DFT results

CNb3Zn3(110) in Fd-3m by DFT (r2SCAN) → surface energy 2.49 J/m2
Ag4Ca3Ge4(100) in Immm, outermost layer Ag4Ca3Ge4, subsurface Ag4Ca3Ge4 by DFT (r2SCAN) → surface energy 1.05 J/m2